crystal, symmetry, system, method, remark, result, lab value
KBa3TaO6, R-3c, -, DFT (r2SCAN), -, n(O 2p) per atom summed over filled states 5.2; occupied O 2p band centre relative to the VBM -1.29 eV, -
CH₃N₅, "P2₁2₁2₁, orthorhombic", -, r2SCAN+rVV10, -, density of states effective mass for electrons 3.7 m₀; N_C (300 K) 1.8e+20 cm⁻³; ΔE to next CB 0.00 eV; hole effective mass 11 m₀; DOS effective mass m*_DOS (holes) 12 m₀; 300 K effective density of valence-band states N_V 1.1e+21 cm⁻³, -
Ti6O, P-31m, at 600 K, DFT (r2SCAN), "metallic, and in good metals electrons carry most of the heat; by r2SCAN, their part is 11 W/(m K) at 300 K; the lattice part leaves out scattering by electrons, so may be too high", lattice thermal conductivity along the a axis within a single 100 nm grain 5.8 W/(m K); phonon thermal conductivity in the b direction inside one 100 nm grain 5.8 W/(m K); lattice thermal conductivity κ_L of an individual 100 nm crystallite along the c axis 6.8 W/(m K), -
MnFeNiAl, "F4̄3m, cubic", -, DFT (r2SCAN), -, real part of the relative permittivity at 633 nm 3.5; ε″(633 nm) 24, -
Ta₂Nb₅Mo₄, "C2/m, monoclinic", -, DFT (r2SCAN), -, elastic modulus c44 32.9 GPa; elastic modulus c55 54.7 GPa; elastic modulus c66 48.9 GPa; elastic modulus c15 -8.8 GPa; elastic modulus c25 -1.0 GPa; elastic modulus c35 26.2 GPa, -
MgCd₂Te₃, "Cc, monoclinic", -, ensemble Monte Carlo (on r2SCAN's valleys corrected by HSE06), -, relative decrease in electron velocity between the peak-velocity field and twice that field 32 %; peak drift velocity v_p of electrons 1.42 10⁷ cm/s; average electron velocity over the first 50 nm at 100 kV/cm 3.19 10⁷ cm/s; electron drift velocity at 100 kV/cm 0.64 10⁷ cm/s, -
VMnRu₂, "P4/mmm, tetragonal", -, DFT (r2SCAN), -, EFG tensor eigenvalue V_zz for V 0.90 ×10²¹ V/m²; V-site field-gradient asymmetry parameter 0.08; V quadrupolar coupling constant C_Q (absolute value) 1.13 MHz; position of the highest-frequency peak in the vanadium NQR spectrum 0.243 MHz; EFG tensor eigenvalue V_zz for Mn 1.23 ×10²¹ V/m²; Mn-site field-gradient asymmetry parameter 0.21, -
Pd₃S, "Cmcm, orthorhombic", ε_biax = +1% in the (010) plane, WC, -, DOS within ~0.2 eV of E_F 0.406 states/eV per atom, -
Cmmm Nb5B6(010) on Pm-3m PrHg(110), -, -, r2SCAN+rVV10, -, work per unit area to separate the interface into two free surfaces 3.14 J/m²; shortest interfacial contact distance 2.85 Å; contact potential 0.72 eV, -
Sr₄Sn₃O₁₀, "I4/mmm, tetragonal", -, DFT (r2SCAN), -, electron Fröhlich parameter α_e 2.22; electron polaron stabilization energy 117 meV; electron-polaron mass m_pol 0.51 m₀; α_h 4.97; hole-polaron binding energy E_b 272 meV; mean longitudinal optical phonon energy 51 meV, -
KNaTl₂O₂, "Cm, monoclinic", -, DFT (PBEsol), -, CBM effective mass 0.38 m₀, -
La2SnO, P4/nmm, "(001) surface, 9.2 Å film", DFT (r2SCAN), -, mean nearest-neighbour (NN) spacing 2.620 Å; vertical distance between the film's topmost and bottommost nuclei 6.177 Å; shortest nearest-neighbor distance 2.283 Å, -
ScGe₂ (010)/Ba₃GeO (010) interface, -, -, r2SCAN+rVV10, -, shortest interfacial contact distance 1.83 Å; interface dipole barrier 3.10 eV, -
Li₄MnCr₃O₈, "C2/m, monoclinic", -, DFT (r2SCAN), -, mean Mn spin magnetic moment including the spin polarization it induces 3.93 μ_B, -
Sr5LaZn6, Cmmm, -, DFT (r2SCAN), -, Sr-4d N(E_F) per eV per Sr atom 0.69; La-5d N(E_F) per eV per La atom 1.12; La-4f N(E_F) per eV per La atom 0.17; Zn-3d N(E_F) per eV per Zn atom 0.006, -
BaCu2V2O8, I-42d, at 600 K, DFT (r2SCAN), -, lattice thermal conductivity along the a axis 1.0 W/(m K); κ_ph ∥ b 1.0 W/(m K); lattice thermal conductivity along the c axis 1.8 W/(m K), -
Fe₆₉Ta₁₆B₅C₁₀ amorphous alloy, -, -, DFT (r2SCAN), a learned potential made the glass, isochoric specific heat capacity from harmonic phonons at 100 K 0.180 J g⁻¹ K⁻¹; isochoric specific heat capacity from harmonic phonons at 150 K 0.246 J g⁻¹ K⁻¹; isochoric specific heat capacity from harmonic phonons at 200 K 0.283 J g⁻¹ K⁻¹; isochoric specific heat capacity from harmonic phonons at 250 K 0.306 J g⁻¹ K⁻¹; isochoric specific heat capacity from harmonic phonons at room temperature 0.321 J g⁻¹ K⁻¹; isochoric specific heat capacity from harmonic phonons at 400 K 0.338 J g⁻¹ K⁻¹, -
CsCdFe2Cl8, P-1, -, r2SCAN+U+rVV10 shifted to the HSE06 gap, -, long-wavelength refractive index 1.87; high-frequency dielectric constant 3.50; index of refraction n for 589 nm light 1.89; long-wavelength Δn 0.037; birefringence at a wavelength of 589 nm 0.031; direct absorption onset at α = 1 μm⁻¹ 1.26 eV, -
CaMg₂Au₂Al₂, "R3̄m, rhombohedral", -, DFT (r2SCAN), -, EFG tensor eigenvalue V_zz for Ca -0.39 ×10²¹ V/m²; Ca-site field-gradient asymmetry parameter 0.00; Ca quadrupolar coupling constant C_Q (absolute value) 0.384 MHz; position of the highest-frequency peak in the calcium NQR spectrum 0.082 MHz; EFG tensor eigenvalue V_zz for Mg 0.06 ×10²¹ V/m²; Mg-site field-gradient asymmetry parameter 0.00, -
cubic calcium indium sulfide, -, -, DSH+SOC, -, calculated E_gap 3.28 eV, "optical gap 2.03 eV (powder, direct, hydrothermal microspheres, UV-Vis DRS Tauc plot)"
La₃RuPt, "Pnma, orthorhombic", -, DFT (r2SCAN), -, n(La 5d) per atom summed over filled states 2.2; band center ε_5d − E_F of occupied La states -2.06 eV; n(La 4f) per atom summed over filled states 0.2; band center ε_4f − E_F of occupied La states -1.96 eV; n(Ru 4d) per atom summed over filled states 7.3; band center ε_4d − E_F of occupied Ru states -2.05 eV, -
SrPt₄Ga₂, "P4₂/mnm, tetragonal", -, DFT (r2SCAN), -, bare conduction-electron plasma energy E_p 4.94 eV; minimum unscreened plasma energy over polarizations 3.71 eV; energy of the lowest-lying plasmon 13.41 eV; solar energy absorption of an opaque layer 42 %; visible transmittance T_vis at a film thickness of 10 nm 21 %; bandwidth of hyperbolic dispersion 0.00 eV, -
Sc5Pt2, C2/c, -, DFT (r2SCAN), -, formation enthalpy -0.86 eV/atom, -
LiPdGa, "P3̄m1, trigonal", -, DFT (r2SCAN), -, average Bader charge of Li 0.85 e; average Bader charge of Pd -1.00 e; average Bader charge of Ga 0.15 e, -
ZnGa₃Al₂, "P1̄, triclinic", -, DFT (r2SCAN), -, bare conduction-electron plasma energy E_p 10.29 eV; minimum unscreened plasma energy over polarizations 9.59 eV; energy of the lowest-lying plasmon 14.14 eV; localized surface plasmon resonance quality factor −ε_1/ε_2 at 633 nm 1.1; solar energy absorption of an opaque layer 12 %; visible transmittance T_vis at a film thickness of 10 nm 7 %, -
BaCaCdAs₂, "Cmc2₁, orthorhombic", -, r2SCAN+rVV10, -, energy above the ground-state hull 0.0 meV atom⁻¹; atomization energy per atom 3.57 eV/atom; volumetric mass density 5.22 g/cm3, -
4H-silicon carbide, -, "Si-vacancy-assisted migration of Si-site P, 1+ charge state", DFT (r2SCAN), "The program warned of excitonic_instability at the lowest form or on the highest hop, so an electronic state may not be the lowest; At the highest saddle the closed shell isn't the lowest electronic state; If the spin changes on the way, to 2 unpaired electrons, the barrier in r2SCAN could be as low as 5.53 eV; If the spin changes on the way, to 2 unpaired electrons, the barrier in HSE06 could be as low as 6.24 eV", barrier to migration along the (0 0 1) plane 6.10 eV; peak energy of the highest guest-atom jump 6.10 eV; 3D migration energy E_m (upper bound) 6.79 eV, -
AlGaAs (Al content 93.75%)/SiGe (Ge content 96.875%) heterojunction (substrate: GaAs(110)), -, -, HSE06 + spin-orbit coupling, this method failed a lab check: barrier for electrons, CBO (Si₀.₀₃₁₂₅Ge₀.₉₆₈₇₅ − Al₀.₉₃₇₅Ga₀.₀₆₂₅As) -0.050 eV, -
Sc3PdGa3, C2/m, -, linear response in r2SCAN, -, electron-phonon coupling strength 0.34, -
Fe7Se8, P3121, -, DFT (r2SCAN), -, elastic modulus c11 106 GPa; elastic modulus c12 43.7 GPa; elastic modulus c13 44.8 GPa; elastic modulus c33 126 GPa; elastic modulus c44 24.6 GPa; elastic modulus c14 2.9 GPa, -
ZnInGaSe₂S₂, "C2, monoclinic", -, r2SCAN shifted to the HSE06 gap, -, long-wavelength refractive index 2.44; high-frequency dielectric constant 5.96; index of refraction n for 589 nm light 2.61; long-wavelength Δn 0.032; birefringence at a wavelength of 589 nm 0.040; direct absorption onset at α = 1 μm⁻¹ 2.62 eV, -
CuZnSe₂, "P3m1, trigonal", -, DFT (r2SCAN), -, ε_2 at 0.5 eV excluding the intraband (Drude) term 15; ε_2 at 0.75 eV excluding the intraband (Drude) term 18; ε_2 at 1 eV excluding the intraband (Drude) term 18; ε_2 at 1.25 eV excluding the intraband (Drude) term 7.1; ε_2 at 1.5 eV excluding the intraband (Drude) term 2.0; ε_2 at 2 eV excluding the intraband (Drude) term 0.93, -